{"compound": "Sc2Au3Ga5 intermetallic", "space_group": "Cmc21", "method": "DFT (r2SCAN)", "hull distance [meV/atom]": 4, "E_coh [eV per atom]": 3.81, "total DOS at the Fermi energy [per eV per atom]": 0.25, "bare Sommerfeld coefficient [mJ/(mol K²)]": 5.9, "mass per unit volume [g/cm3]": 9.57, "ΔEf with SOC [eV per atom]": -0.583}
{"compound": "lanthanum cobalt tin carbide La2Co2SnC", "space_group": "Immm", "method": "DFT (r2SCAN)", "hull distance [meV/atom]": 108, "E_coh [eV per atom]": 5.06, "total DOS at the Fermi energy [per eV per atom]": 0.85, "bare Sommerfeld coefficient [mJ/(mol K²)]": 12.00, "mass per unit volume [g/cm3]": 7.20, "ΔEf with SOC [eV per atom]": -0.369}
{"compound": "PtAuSn4", "space_group": "P4/mmm", "method": "DFT (r2SCAN)", "hull distance [meV/atom]": 42, "E_coh [eV per atom]": 3.92, "total DOS at the Fermi energy [per eV per atom]": 0.39, "bare Sommerfeld coefficient [mJ/(mol K²)]": 5.52, "mass per unit volume [g/cm3]": 9.99, "ΔEf with SOC [eV per atom]": -0.220}
{"compound": "Cu2Au8Zn3 intermetallic", "space_group": "Cmmm", "method": "DFT (r2SCAN)", "hull distance [meV/atom]": 81, "E_coh [eV per atom]": 3.11, "total DOS at the Fermi energy [per eV per atom]": 0.25, "bare Sommerfeld coefficient [mJ/(mol K²)]": 7.7, "mass per unit volume [g/cm3]": 14.02, "ΔEf with SOC [eV per atom]": -0.064}
{"compound": "CaGdNi2Zn intermetallic", "space_group": "Imm2", "method": "DFT (r2SCAN)", "hull distance [meV/atom]": 31, "E_coh [eV per atom]": 3.66, "total DOS at the Fermi energy [per eV per atom]": 0.41, "bare Sommerfeld coefficient [mJ/(mol K²)]": 4.90, "mass per unit volume [g/cm3]": 6.77}
{"compound": "copper zirconium sulfide Cu3ZrS4", "space_group": "Amm2", "method": "DFT (r2SCAN)", "hull distance [meV/atom]": 35, "E_coh [eV per atom]": 4.46, "total DOS at the Fermi energy [per eV per atom]": 0.52, "bare Sommerfeld coefficient [mJ/(mol K²)]": 9.68, "mass per unit volume [g/cm3]": 4.72}
{"compound": "Zr5Al4 intermetallic", "space_group": "P63/mcm", "method": "DFT (r2SCAN)", "hull distance [meV/atom]": 64, "E_coh [eV per atom]": 5.21, "total DOS at the Fermi energy [per eV per atom]": 0.68, "bare Sommerfeld coefficient [mJ/(mol K²)]": 14.40, "mass per unit volume [g/cm3]": 5.24}
{"compound": "ytterbium osmium phosphide YbOs2P2", "space_group": "I4/mmm", "method": "DFT (r2SCAN)", "hull distance [meV/atom]": 0.0, "E_coh [eV per atom]": 5.82, "total DOS at the Fermi energy [per eV per atom]": 0.46, "bare Sommerfeld coefficient [mJ/(mol K²)]": 5.40, "mass per unit volume [g/cm3]": 13, "ΔEf with SOC [eV per atom]": -0.794}
{"compound": "Cs2PaTe3O12", "space_group": "R-3m", "method": "DFT (r2SCAN)", "hull distance [meV/atom]": 13, "E_coh [eV per atom]": 4.54, "total DOS at the Fermi energy [per eV per atom]": 0.08, "bare Sommerfeld coefficient [mJ/(mol K²)]": 3.4, "mass per unit volume [g/cm3]": 5.92, "ΔEf with SOC [eV per atom]": -1.829}
{"compound": "Mg2Pd5Pt", "space_group": "Pbam", "method": "DFT (r2SCAN)", "hull distance [meV/atom]": 6, "E_coh [eV per atom]": 4.19, "total DOS at the Fermi energy [per eV per atom]": 0.88, "bare Sommerfeld coefficient [mJ/(mol K²)]": 16.56, "mass per unit volume [g/cm3]": 10.6, "ΔEf with SOC [eV per atom]": -0.485}
{"compound": "niobium iron silicide Nb4FeSi3", "space_group": "I4/mcm", "method": "DFT (r2SCAN)", "hull distance [meV/atom]": 29, "E_coh [eV per atom]": 6.18, "total DOS at the Fermi energy [per eV per atom]": 0.36, "bare Sommerfeld coefficient [mJ/(mol K²)]": 6.80, "mass per unit volume [g/cm3]": 7.04}
{"compound": "Ir2AuGa2 intermetallic", "space_group": "P4/mbm", "method": "DFT (r2SCAN)", "hull distance [meV/atom]": 81, "E_coh [eV per atom]": 4.94, "total DOS at the Fermi energy [per eV per atom]": 0.41, "bare Sommerfeld coefficient [mJ/(mol K²)]": 4.85, "mass per unit volume [g/cm3]": 15.69, "ΔEf with SOC [eV per atom]": -0.254}